First-principles data

DFT-r2SCAN predicts that orthorhombic Ti$_6$W$_5$Al in Immm (under uniaxial strain of +1.5% in the [100] direction) has a computed band gap of 0.00 eV.
DFT-r2SCAN predicts that triclinic Ca$_8$Ni$_2$Ag in P$\bar{1}$ has an elastic stiffness constant C$_{44}$ of 13.9 GPa, an elastic stiffness constant C$_{55}$ of 15.4 GPa, an elastic stiffness constant C$_{66}$ of 9.7 GPa, an elastic stiffness constant C$_{14}$ of -1.9 GPa, an elastic stiffness constant C$_{15}$ of -0.3 GPa and an elastic stiffness constant C$_{16}$ of 3.3 GPa.